DFT results

At the optB88-vdW level, ZnGeN2 (R3m, rhombohedral) shows a conventional cell volume (hexagonal axes) of 145.2 Å³, a number of formula units Z of 3 and a volume per atom of 12.10 Å³.

At the r²SCAN+rVV10 level, MgGa2O4 (P-3m1, trigonal) shows a cell volume V of 76.51 Å³, a number of atoms in the cell of 7 and a volume per atom of 10.93 Å³.

At the DFT (PBEsol) level, MnFe2CoNi2 (P4mm) shows a unit cell volume (6 atoms) of 62.94 Å³ and a volume per atom of 10.49 Å³.

According to HSE06 hybrid DFT, elpasolite Cs2NaYI6 has a volume of the unit cell (40 atoms) of 1871 Å³.